Computed values

rev-vdW-DF2 gives AlB$_{3}$N$_{4}$ (P-6m2) a unit-cell volume (Z = 1) of 85.82 Å³ and a volume per atom of 10.73 Å³.

HSE06+D3 gives CuAlTe2 (Pm) (remark: doubtful) a volume of the conventional unit cell of 106.3 Å³ and a number of formula units Z of 1.

r²SCAN gives La$_{2}$Zn$_{3}$Ga$_{4}$Al intermetallic (P-4m2) a conventional cell volume of 196.4 Å³ and a number of atoms in the cell of 10.

r²SCAN+rVV10 predicts that Cs7Sc15S24 (P-31m) has a volume of the unit cell (46 atoms) of 1122 Å³ and a volume per atom of 24.39 Å³.

r²SCAN predicts that zirconium iron nickel arsenide (Zr$_{4}$FeNiAs$_{2}$) (Pm) has a unit cell volume of 141.5 Å³, a number of atoms in the cell of 8 and a volume per atom of 17.69 Å³.

r²SCAN gives Ba2Bi (I4/mmm) a cell volume (Z = 4) of 544.0 Å³.

PET-OMat-S (machine-learned potential) gives InGa$_{3}$N$_{2}$As$_{2}$ (P-4m2) a volume of the conventional unit cell of 144.7 Å³ and a number of atoms in the cell of 8.

GGA-PBEsol gives Li$_{5}$Zn$_{2}$ intermetallic (R-3m) a unit-cell volume (hexagonal axes) of 326.5 Å³ and a number of formula units Z of 3.

HSE gives radium oxide (RaO) (P6$_{3}$/mmc) a cell volume of 89.87 Å³ and a number of atoms in the cell of 4.

GGA-PBE predicts that ordered MnGa$_{0.6}$Al$_{0.4}$ (C2/m) has a unit-cell volume (20 atoms) of 266.5 Å³.

LAK predicts that NiCuIn4 (P4/mmm) has a cell volume of 129.4 Å³ and a number of formula units Z of 1.

GGA-PBEsol predicts that cesium zinc arsenide (CsZnAs) (P6$_{3}$/mmc) has a conventional cell volume of 179.5 Å³ and a number of atoms in the cell of 6.

LDA gives gallium aluminum indium phosphide (Ga$_{2}$AlInP$_{4}$) (Cm) a cell volume V (16 atoms) of 340.4 Å³.

r²SCAN gives Lu$_{2}$CuPS$_{2}$ (C2/m) a conventional cell volume of 1455 Å³ and a number of atoms in the cell of 72.

HSE predicts that sodium lead cobalt hydride (NaPbCoH$_{6}$) (F-43m) has a volume of the conventional unit cell (Z = 4) of 374.2 Å³.

GGA-PBE gives B20 cobalt monosilicide (P2$_{1}$3) a unit cell volume of 87.68 Å³, a number of atoms in the cell of 8 and a volume per atom of 10.96 Å³.

GGA-PBEsol predicts that In$_{8}$SbP$_{3}$As$_{4}$ (R3m) has a conventional cell volume (hexagonal axes) of 1340 Å³ and a number of atoms in the cell of 48.

GGA-PBEsol gives Co2P (Pnma) a conventional cell volume (12 atoms) of 122.6 Å³.

r²SCAN gives ZrHfRu (I4mm) a unit-cell volume of 112.5 Å³ and a number of atoms in the cell of 6.

r²SCAN+rVV10 predicts that gallium tin selenide (Ga$_{2}$SnSe$_{3}$) (R3m) has a cell volume V (hexagonal axes) of 485.8 Å³ and a number of atoms in the cell of 18.

GGA-PBEsol predicts that Ta$_{2}$W$_{2}$Cu intermetallic (C2/m) has a cell volume of 158.3 Å³ and a number of formula units Z of 2.

PBE+D3(BJ) predicts that Al$_{2}$NP (P-6m2) has a unit cell volume of 63.76 Å³ and a number of formula units Z of 1.

GGA-PBEsol gives monoclinic iron orthoniobate (P2/c) a cell volume of 129.6 Å³ and a number of formula units Z of 2.

MACE-MPA-0 (machine-learned potential) predicts that Ru$_{5}$Pt$_{3}$ intermetallic (P-6m2) has a cell volume of 116.5 Å³ and a number of atoms in the cell of 8.

r²SCAN+rVV10 predicts that ordered Sn$_{1.5}$Si$_{0.5}$S$_{3}$ (R3) (remark: doubtful: it relaxed to a cell whose proportions differ from the given one's by over 8%) has a cell volume (hexagonal axes, 30 atoms) of 719.6 Å³.

PET-OMat-S (machine-learned potential) gives TaZrN2 (P-6m2) a volume of the unit cell of 46.36 Å³, a number of atoms in the cell of 4 and a volume per atom of 11.59 Å³.

GGA-PBEsol gives ZnUO4 (R-3m) a volume of the unit cell (hexagonal axes) of 205.9 Å³, a number of atoms in the cell of 18 and a volume per atom of 11.44 Å³.

r²SCAN gives lanthanum yttrium selenide (La$_{3}$YSe$_{6}$) (R-3) a unit cell volume (hexagonal axes, 60 atoms) of 1969 Å³.

HSE06+D3(BJ) gives AlSe2 (P-1) a unit-cell volume of 145.7 Å³ and a number of formula units Z of 2.

r²SCAN gives cobalt phosphosulfide (CoPS) (Pca2$_{1}$) a unit-cell volume (12 atoms) of 157.8 Å³.

r²SCAN gives Ag$_{7}$ZnGa$_{7}$MoTe$_{4}$S$_{12}$ (P1) a volume of the unit cell of 745.3 Å³, a number of formula units Z of 1 and a volume per atom of 23.29 Å³.

PET-OMat-S (machine-learned potential) predicts that Li$_{2}$BaCd$_{2}$SiGe (C2/m) has a cell volume (28 atoms) of 642.8 Å³.